Compound & Space group & System & Theory & Remark & Result \\
\hline
CaPt6B2 & P6/mmm & at 4.5 GPa & r2SCAN & - & electronic DOS in a window of about ±0.2 eV centered on the Fermi energy 0.280 states/eV per atom \\
Pd3TeSSe4 & P3m1 & - & LDA & - & electronic DOS in a window of about ±0.2 eV centered on the Fermi energy 0.443 states/eV per atom \\
C1 Mo1 N1 Nb1 & #160 & at 5 GPa & optB86b-vdW & - & electronic DOS in a window of about ±0.2 eV centered on the Fermi energy 0.423 states/eV per atom; average Fermi velocity 4.879 10⁵ m/s \\
Mo1 Nb1 Si1 Ti1 & #99 & on the lattice of TiNbMoGa & AM05 & - & electronic DOS in a window of about ±0.2 eV centered on the Fermi energy 0.725 states/eV per atom; average Fermi velocity 3.236 10⁵ m/s \\
GdPd2In & Fm-3m & (110) surface, 7.1 Å film & PBEsol & - & electronic DOS in a window of about ±0.2 eV centered on the Fermi energy 0.757 states/eV per atom; degree of spin polarisation around E_F -20.32 %; maximum local spin moment 6.987 Bohr magnetons \\
BaMgCu2 & R3m & - & PBEsol & - & electronic DOS in a window of about ±0.2 eV centered on the Fermi energy 0.545 states/eV per atom; average Fermi velocity 4.711 10⁵ m/s; G_H 15.23 GPa; isotropic Young's modulus in the Voigt–Reuss–Hill (VRH) scheme 40.00 GPa; stiffness matrix element C11 74.37 GPa; stiffness matrix element C12 32.07 GPa \\
Ga1 Mg1 Rh2 & #225 & on the lattice of MgRh2Si & PBEsol & - & electronic DOS in a window of about ±0.2 eV centered on the Fermi energy 0.272 states/eV per atom; average Fermi velocity 8.155 10⁵ m/s \\
Al1 Lu1 Zn1 & #74 & - & r2SCAN & doubtful: the average over energy may be far from the value at the Fermi level itself, and can even change the other way & electronic DOS in a window of about ±0.2 eV centered on the Fermi energy 0.579 states/eV per atom \\
Rh5 Sc4 Zr1 & #123 & (110) facet, 6.8 Å film & r2SCAN & - & electronic DOS in a window of about ±0.2 eV centered on the Fermi energy 0.558 states/eV per atom \\
Cu2 Li1 Mg3 & #123 & - & WC & - & electronic DOS in a window of about ±0.2 eV centered on the Fermi energy 0.346 states/eV per atom \\
Ca2 Hg1 N1 Sb1 & #123 & - & HSE06 & - & electronic DOS in a window of about ±0.2 eV centered on the Fermi energy 0.174 states/eV per atom; G_H 36.77 GPa; isotropic Young's modulus in the Voigt–Reuss–Hill (VRH) scheme 92.87 GPa; stiffness matrix element C11 114.3 GPa; stiffness matrix element C12 24.11 GPa; stiffness matrix element C13 51.69 GPa \\
TiWMn & I4mm & +2% biaxial strain in the (110) plane & SCAN & - & electronic DOS in a window of about ±0.2 eV centered on the Fermi energy 0.417 states/eV per atom; average Fermi velocity 5.268 10⁵ m/s \\
Au5 Pt1 & #123 & - & HSE06 & - & electronic DOS in a window of about ±0.2 eV centered on the Fermi energy 0.271 states/eV per atom \\
Mo2 Si2 V1 & #127 & - & TM & - & electronic DOS in a window of about ±0.2 eV centered on the Fermi energy 0.808 states/eV per atom \\
Pt1 Sn1 Zn2 & #194 & - & PBEsol & doubtful: the k-mesh, or the interpolation on it, may be too coarse & electronic DOS in a window of about ±0.2 eV centered on the Fermi energy 0.225 states/eV per atom \\
N1 Ru2 Zr1 & #129 & on the lattice of ZrNb2N & PBEsol+SOC & - & electronic DOS in a window of about ±0.2 eV centered on the Fermi energy 1.031 states/eV per atom; maximum local spin moment 0.433 Bohr magnetons; max. abs. orbital moment on a single atom 0.034 Bohr magnetons \\
FeSi-type PdAl & - & - & PBEsol & - & electronic DOS in a window of about ±0.2 eV centered on the Fermi energy 0.266 states/eV per atom \\
Ag4 Pd1 Sr1 & #187 & -2% biaxial strain in the (10-10) plane & HSE06 & - & electronic DOS in a window of about ±0.2 eV centered on the Fermi energy 0.274 states/eV per atom; total energy per atom referenced to zero strain 7.306 meV per atom; mean in-plane stress σ_∥ (positive = tensile) -2.752 GPa \\
Hf1 Mo1 N4 Zr2 & #156 & - & HSE06 & - & electronic DOS in a window of about ±0.2 eV centered on the Fermi energy 0.342 states/eV per atom \\
Ta1 Ti2 & #191 & (10-11) facet, 4.5 Å film & r2SCAN & doubtful: the cells may differ in a second way, such as a distortion that only some of them made, so their differences needn't come from the stated change & electronic DOS in a window of about ±0.2 eV centered on the Fermi energy 1.733 states/eV per atom \\
Al1 Fe3 & - & thin (10-10)-oriented layer, about 9 Å thick ({10-10} on the underlying hexagonal axes), with Ni for the outermost Fe & r2SCAN & - & electronic DOS in a window of about ±0.2 eV centered on the Fermi energy 0.777 states/eV per atom; degree of spin polarisation around E_F -50.63 %; maximum local spin moment 2.679 Bohr magnetons \\
Ge2SnC2 & Imm2 & - & rev-vdW-DF2 & - & electronic DOS in a window of about ±0.2 eV centered on the Fermi energy 0.232 states/eV per atom \\
C1 N1 Ti1 Zr1 & #160 & - & AM05 & - & electronic DOS in a window of about ±0.2 eV centered on the Fermi energy 0.310 states/eV per atom; average Fermi velocity 6.452 10⁵ m/s \\
Ge2 Hf2 Zr1 & #127 & - & r2SCAN & - & electronic DOS in a window of about ±0.2 eV centered on the Fermi energy 0.668 states/eV per atom; G_H 89.76 GPa; isotropic Young's modulus in the Voigt–Reuss–Hill (VRH) scheme 221.0 GPa; stiffness matrix element C11 276.2 GPa; stiffness matrix element C12 61.22 GPa; stiffness matrix element C13 89.29 GPa \\